Simulation summary

## Sr₂AgSi₃ [Fmmm]
DFT-r2SCAN results
magnetic moment: 0.00 μB per formula unit

## Sc₂FeB₂ [P4/nmm]
DFT-r2SCAN results
remark: the magnetic order is undecided
magnetic moment: 1.04 μB per formula unit

## Au4Hg3 [R-3m]
DFT-r2SCAN results
magnetic moment: 0.00 μB per formula unit

## TiZn₈In₇P₈S₈ [R3m]
B3LYP results
magnetic moment: 0.00 μB per formula unit

## Li6MgPd12 [R-3]
r²SCAN+rVV10 results
magnetic moment: 0.00 μB per formula unit

## BaCaSbI [R3m]
rev-vdW-DF2 results
magnetic moment: 0.00 μB per formula unit

## Sc₄Rh₃Sn [R3̄m]
DFT-r2SCAN results
magnetic moment: 0.00 μB per formula unit

## Zr₂TiS₃Br₃ [Pmmn]
r²SCAN+rVV10 results
magnetic moment: 0.00 μB per formula unit

## AuCu3-type uranium trialuminide
DFT-HSE06 results
magnetic moment: 0.00 μB per formula unit

## Na₂FeO₂ [P3̄m1]
DFT (LDA) results
remark: not the ground state
magnetic moment: 4.55 μB per formula unit

## Co8PtIr [P3m1]
mTASK results
remark: another spin order may be lower
magnetic moment: 15.94 μB per formula unit

## Cs4VSe4 [I41/acd]
DFT-r2SCAN results
remark: the magnetic order is undecided
magnetic moment: 1.00 μB per formula unit

## NaCuFe₂Se₄ [Cm]
r²SCAN+rVV10 results
magnetic moment: 0.00 μB per formula unit

## PbGe₇ [P4̄3m]
DFT (LDA) results
magnetic moment: 0.00 μB per formula unit

## brucite-type manganous hydroxide
DFT-r2SCAN results
magnetic moment: 0.00 μB per formula unit

## Na₃BI₆ [C2/m]
DFT-r2SCAN results
magnetic moment: 0.00 μB per formula unit

## Pd2Co7Sn3 [P3m1]
DFT-PBEsol results
remark: another spin order may be lower
magnetic moment: 9.02 μB per formula unit

## GaAl₃₁Sb₁₆P₁₆ [C2]
HSEsol results
magnetic moment: 0.00 μB per formula unit

## Ir₂CoGa [Fm3̄m]
DFT-r2SCAN results
magnetic moment: 2.61 μB per formula unit

## BaCe₂Se₃ [P3̄m1]
DFT-PBEsol results
remark: other calculations of this phase find no net moment
magnetic moment: 1.98 μB per formula unit

## GST124 [R3m]
HSE06+D3 results
magnetic moment: 0.00 μB per formula unit

## manganosite (manganese monoxide)
DFT-PBE results
remark: not the ground state
magnetic moment: 4.77 μB per formula unit

## CdNiO₂ [R3̄m]
r²SCAN+U results
magnetic moment: 0.00 μB per formula unit

## Ni3AlB6O15 [R3]
PBE+U results
remark: another spin order may be lower
magnetic moment: 3.0 μB per formula unit

## ScZr₄N₅ [C2/m]
DFT-r2SCAN results
magnetic moment: 0.00 μB per formula unit

## Co₂TiIn [Fm3̄m]
DFT-r2SCAN results
magnetic moment: 0.00 μB per formula unit

## Sr₃N₂(CN₂)₂ [P1̄]
DFT-r2SCAN results
magnetic moment: 0.00 μB per formula unit

## Au₂CoGaF₇ [Imma]
PBE+U results
remark: another spin order may be lower
magnetic moment: 3.00 μB per formula unit

## La₂BiTe [I4₁/amd]
DFT-r2SCAN results
magnetic moment: 0.00 μB per formula unit

## CaPd₅ [P6/mmm]
DFT-r2SCAN results
magnetic moment: 0.00 μB per formula unit

## Ta2Zn3Al14Ge [P21/m]
DFT-r2SCAN results
magnetic moment: 0.00 μB per formula unit

## Ni2Pd9CdTe2 [P4/mmm]
DFT-r2SCAN results
remark: the magnetic order is undecided
magnetic moment: 2.20 μB per formula unit